Computed values

[r2SCAN] Zn7Al (space group P-6m2): volume of the conventional unit cell = 118.2 Å³, number of formula units Z = 1
[WC] InZr₄SiC₂ (space group P-6m2, No. 187): volume of the conventional unit cell = 134.6 Å³, number of atoms in the cell = 8, volume per atom = 16.83 Å³